Computed values

| crystal | symmetry | method | formation energy with spin-orbit coupling [eV/atom] | states at Fermi level with spin-orbit coupling [per eV per atom] |
|---|---|---|---|---|
| CmSbS | P4/nmm | r²SCAN | -1.529 | 0.07 |
| Cm2AuP2O | C2/m | r²SCAN | -1.748 | 0.03 |